Calculated properties

Formula  Space group  Functional  Remark  Result
AuGe16F31  P1  r2SCAN+D4  -  cell volume 773.8 Å³; number of atoms in the cell 48
NiScAlS4  Imma  r2SCAN+rVV10  -  cell volume 522.2 Å³; number of formula units Z 4; volume per atom 18.65 Å³
MnZn4  Im-3m  PBEsol  not the ground state  cell volume 180.0 Å³; number of formula units Z 2
YbGePI  R3m  rev-vdW-DF2  -  cell volume (hexagonal axes, 12 atoms) 319.3 Å³
Dy3Fe6Sn2  Im-3m  PBE  -  cell volume 785.0 Å³; number of atoms in the cell 44
HfMoSe2Te2  P2/m  rev-vdW-DF2  -  cell volume 146.7 Å³; number of formula units Z 1; volume per atom 24.44 Å³
Ca3PbN  Pm-3m  PBEsol  -  cell volume 115.1 Å³; number of atoms in the cell 5; volume per atom 23.01 Å³
K6BiH2Br  Fm-3m  r2SCAN+rVV10  -  cell volume (Z = 4) 1221 Å³
CIN  Pmmn  r2SCAN+D3(BJ)  -  cell volume 156.7 Å³; number of atoms in the cell 6
Zr3S4Te2  P-3m1  r2SCAN+rVV10  -  cell volume (9 atoms) 229.4 Å³
Pb7SiC4  P3m1  PET-MAD-S 1.6 (machine-learned potential)  -  cell volume 292.9 Å³; number of formula units Z 1
Ba3Sc4O9  R-3  HSE06  -  cell volume (hexagonal axes, 48 atoms) 688.3 Å³
Ca2Nb2O7  P21  r2SCAN+rVV10  -  cell volume 553.1 Å³; number of atoms in the cell 44
TiBe2C2  I4/mmm  r2SCAN  -  cell volume 74.50 Å³; number of atoms in the cell 10
HfWC2  P3m1  PET-OMat-S (machine-learned potential)  -  cell volume (Z = 3) 169.2 Å³
TlNdAg2S3  Pnma  r2SCAN  -  cell volume (Z = 4) 667.2 Å³
Sn3Pb5  P-43m  LDA  -  cell volume 284.6 Å³; number of atoms in the cell 8
Pb2Cd2S3Te  Pm  r2SCAN  -  cell volume 242.6 Å³; number of formula units Z 1; volume per atom 30.33 Å³
Li10SnP2S12  P42mc  MACE-MPA-0 (machine-learned potential)  -  cell volume (50 atoms) 1012 Å³
ScVGe4  F222  PBEsol  -  cell volume (24 atoms) 380.5 Å³; volume per atom 15.85 Å³
CdZn2HgS4  I-4  r2SCAN  -  cell volume 358.5 Å³; number of formula units Z 2
SrNi7Co6O18  P-1  r2SCAN+U  -  cell volume (32 atoms) 309.8 Å³
HoFe2Ge2  I4/mmm  r2SCAN  -  cell volume (Z = 2) 164.9 Å³
C2H12F6N6Ti  C2/m  r2SCAN+rVV10  -  cell volume (54 atoms) 503.4 Å³; volume per atom 9.321 Å³
Cs2SiSe4  C2/m  PBE  -  cell volume 1080 Å³; number of atoms in the cell 28
Ti5RuIr4  P4/mmm  r2SCAN  -  cell volume (10 atoms) 148.3 Å³
NiTi(PO4)2  C2/m  r2SCAN  -  cell volume 257.5 Å³; number of atoms in the cell 24
Mg3VO4  Cmmm  PET-OMat-S (machine-learned potential)  not the ground state  cell volume 159.4 Å³; number of atoms in the cell 16; volume per atom 9.965 Å³
CuPt-ordered GaAlAs2  -  PBE  -  cell volume (hexagonal axes) 283.8 Å³; number of formula units Z 3
ScCdInO4  R3m  LDA  -  cell volume (hexagonal axes, 21 atoms) 277.2 Å³; volume per atom 13.20 Å³
ScHfIr2  Cmmm  HSE06  -  cell volume 136.4 Å³; number of atoms in the cell 8
PtCo7Ge7Si  Cm  PBEsol  -  cell volume 414.9 Å³; number of atoms in the cell 32